Q: What does BLYP give for B2 HfRh?
A: The magnetic moment per atom is 0.00 μB per atom.